Computed values

Within r2SCAN+rVV10, monoclinic Th₂AcLaSb₄ (space group P2/m, monoclinic) is found to have a real part of the dielectric constant at a wavelength of 633 nm of 11 and an ε_2 at 633 nm of 6.3.
LaNi2Si2N (space group I4/mmm) was studied in r2SCAN, where its real part of the dielectric constant at a wavelength of 633 nm equals 1.8 and its ε_2 at 633 nm equals 7.8.